Simulation summary

Crystal & Symmetry & Functional & Remark & Result \\
\hline
Ag2BrCl3Cs3I & I-4m2 & HSE06 & - & volume of the conventional unit cell (Z = 2) 798.3 Å³ \\
NaNb2O6Rb & Pm & PBEsol & doubtful: it relaxed to a cell whose proportions differ from the given one's by over 8% & cell volume 128.7 Å³; number of formula units Z 1; volume per atom 12.87 Å³ \\
InAlN2 & P3m1 & PET-OMAD-S (machine-learned potential) & - & unit cell volume (4 atoms) 51.68 Å³ \\
Mo3N4W & P2/m & AM05 & doubtful: the cells may differ in a second way, such as a distortion that only some of them made, so their differences needn't come from the stated change & volume of the conventional unit cell (8 atoms) 78.70 Å³ \\
FeNi2 & P-3m1 & MACE-MPA-0 (machine-learned potential) & - & unit-cell volume 33.84 Å³; number of formula units Z 1 \\
PdAu17Al36 & P4/mmm & r²SCAN & - & cell volume (Z = 1) 974.7 Å³ \\
WCo5 & Pm & SevenNet-0 (machine-learned potential) & - & volume of the unit cell (Z = 1) 69.38 Å³ \\
Sn2Ti5Zr & I4/mmm & SevenNet-l3i5 (machine-learned potential) & - & cell volume V 302.1 Å³; number of formula units Z 2; volume per atom 18.88 Å³ \\
F4MgMn & Pnc2 & r2SCAN+U+rVV10 & - & unit cell volume (12 atoms) 140.2 Å³ \\
BCSc6Si2 & C2/m & PBEsol & - & conventional cell volume (20 atoms) 348.0 Å³ \\
PtNbSe2 & P63/mmc & r²SCAN & - & volume of the conventional unit cell 159.4 Å³; number of atoms in the cell 8 \\
O2Pr2Sb & I4/mmm & PBEsol & - & unit cell volume 217.9 Å³; number of formula units Z 2 \\